DFT results

With r2SCAN, we obtain for the Au/AlGaN2(0001) interface a specific interfacial energy of 1.27 J/m².